KCuIrBr6 in C2 by r2SCAN+rVV10 shifted to the HSE06 gap -> computed onset above band gap 0.08 eV, onset of direct absorption at 10 per μm 1.79 eV, direct absorption at 589 nm 8.0 per μm, efficiency of an ideal solar cell 0.5 μm thick by direct absorption 27.8 %
TlBaUSe4 in I4mm by r2SCAN+rVV10 shifted to the HSE06 gap -> computed onset above band gap 0.18 eV, onset of direct absorption at 10 per μm 2.11 eV, direct absorption at 589 nm 10 per μm, efficiency of an ideal solar cell 0.5 μm thick by direct absorption 24.3 %
Ag2Se2O7 in P21/c by r2SCAN shifted to the HSE06 gap -> computed onset above band gap 0.67 eV, onset of direct absorption at 10 per μm 3.26 eV, direct absorption at 589 nm 0.00 per μm, efficiency of an ideal solar cell 0.5 μm thick by direct absorption 8.7 %
C12H11NO3S2 in P-1 by r2SCAN+rVV10 shifted to the HSE06 gap -> computed onset above band gap 0.10 eV, onset of direct absorption at 10 per μm 2.21 eV, direct absorption at 589 nm 7.6 per μm, efficiency of an ideal solar cell 0.5 μm thick by direct absorption 24.2 %
CuC5NH3I4 in P-1 by r2SCAN+rVV10 shifted to the HSE06 gap -> computed onset above band gap 0.07 eV, onset of direct absorption at 10 per μm 2.41 eV, direct absorption at 589 nm 2.1 per μm, efficiency of an ideal solar cell 0.5 μm thick by direct absorption 19.6 %
C30H26Cu3N4O10 in P-1 by r2SCAN+rVV10 shifted to the HSE06 gap -> computed onset above band gap 0.10 eV, onset of direct absorption at 10 per μm 2.86 eV, direct absorption at 589 nm 0.00 per μm, efficiency of an ideal solar cell 0.5 μm thick by direct absorption 16.2 %
Rb2Li2PuSe4 in C2/m by r2SCAN+rVV10 shifted to the HSE06 gap -> computed onset above band gap 0.24 eV, onset of direct absorption at 10 per μm 2.17 eV, direct absorption at 589 nm 6.5 per μm, efficiency of an ideal solar cell 0.5 μm thick by direct absorption 24.1 %
Np2O2Se in P-3m1 by r2SCAN shifted to the HSE06 gap -> computed onset above band gap 0.04 eV, onset of direct absorption at 10 per μm 2.17 eV, direct absorption at 589 nm 7.2 per μm, efficiency of an ideal solar cell 0.5 μm thick by direct absorption 22.0 %
SrCaHgAs2 in Cmc21 by r2SCAN+rVV10 shifted to the HSE06 gap -> computed onset above band gap 0.20 eV, onset of direct absorption at 10 per μm 1.92 eV, direct absorption at 589 nm 13 per μm, efficiency of an ideal solar cell 0.5 μm thick by direct absorption 22.1 %
C7H4CuN4O3 in P-1 by r2SCAN+rVV10 shifted to the HSE06 gap -> computed onset above band gap 0.05 eV, onset of direct absorption at 10 per μm 5.06 eV, direct absorption at 589 nm 0.00 per μm, efficiency of an ideal solar cell 0.5 μm thick by direct absorption 8.8 %
SrScS2F in P4/mmm by r2SCAN shifted to the HSE06 gap -> computed onset above band gap 0.60 eV, onset of direct absorption at 10 per μm 3.27 eV, direct absorption at 589 nm 0.00 per μm, efficiency of an ideal solar cell 0.5 μm thick by direct absorption 5.3 %
NiCo2Mn3(PO4)6 in P1 by r2SCAN+U shifted to the HSE06 gap -> computed onset above band gap 0.51 eV, onset of direct absorption at 10 per μm 2.68 eV, direct absorption at 589 nm 0.81 per μm, efficiency of an ideal solar cell 0.5 μm thick by direct absorption 19.8 %
Cs5PTe in P4/mmm by r2SCAN+rVV10 shifted to the HSE06 gap -> computed onset above band gap 0.68 eV, onset of direct absorption at 10 per μm 2.14 eV, direct absorption at 589 nm 6.0 per μm, efficiency of an ideal solar cell 0.5 μm thick by direct absorption 12.9 %
LiNd4AgO8 in Cmmm by r2SCAN shifted to the HSE06 gap (remark: 4f levels left out) -> computed onset above band gap 0.63 eV, onset of direct absorption at 10 per μm 3.42 eV, direct absorption at 589 nm 0.00 per μm, efficiency of an ideal solar cell 0.5 μm thick by direct absorption 5.8 %
Pb2(Se2)(SeH)2 in P1 by r2SCAN+rVV10 shifted to the HSE06 gap -> computed onset above band gap 0.09 eV, onset of direct absorption at 10 per μm 2.27 eV, direct absorption at 589 nm 5.9 per μm, efficiency of an ideal solar cell 0.5 μm thick by direct absorption 28.7 %
Rb2CoCrSe4 in Fddd by r2SCAN+rVV10 shifted to the HSE06 gap -> computed onset above band gap 0.07 eV, onset of direct absorption at 10 per μm 1.29 eV, direct absorption at 589 nm 7.0 per μm, efficiency of an ideal solar cell 0.5 μm thick by direct absorption 30.6 %